Calculated properties

Crystal; Theory; Remark; Lattice thermal conductivity κL at 300 K [W/(m·K)]
a-Ti61W18Co15Mo6; r²SCAN; "a learned potential made the glass; some cells are partly ordered; this method failed its lab check"; 0.67